| Crystal | Space group | Case | Method | Result |
|---|---|---|---|---|
| Ni$_8$Si$_2$B | C2/m, No. 12 | - | r²SCAN | nearest neighbours (Ni–B) 1.99 Å; nearest neighbours (Ni–Si) 2.24 Å |
| tetragonal SrHCl (001)/tetragonal GeO$_2$ (100) | - | - | r²SCAN+rVV10 | work of separation 0.205 J/m²; shortest distance across 3.09 Å; interface dipole 0.0138 eV |
| HfZrO4 | P-1 | - | r²SCAN | bulk modulus 198 GPa |
| FrGdZnS3 | Cmcm | - | r²SCAN+rVV10 | mean spins with what they induce (Gd) 7 μB |
| Zn$_3$Al$_2$Te$_6$ | R3, No. 146 | - | r²SCAN+rVV10 | spontaneous polarisation 50.4 μC/cm²; switching barrier upper bound 155 meV/atom; polar well depth upper bound 155 meV/atom; ideal switching field upper bound 44.4 MV/cm; non-polar reference's energy above the crystal 155 meV/atom |
| CaBi2F12 | P-1 | electrons | r²SCAN with spin–orbit coupling | highest power factor over relaxation time (300 K) 4.1 ×10¹⁰ W/(m K² s); highest power factor over relaxation time (600 K) 9.2 ×10¹⁰ W/(m K² s); highest power factor over relaxation time (900 K) 12 ×10¹⁰ W/(m K² s) |
| sodium aluminum hydroxycarbonate | Imma, No. 74 | at 300 kelvin | r²SCAN | median speed (heat carriers along the best direction) 3.3 km/s; median lifetime (heat carriers along the best direction) 1.8 ps |
| Pd$_5$Zn$_3$ | Cmmm, No. 65 | - | r²SCAN | resistivity times mean free path along worst axis 15.2 ×10⁻¹⁶ Ω m² |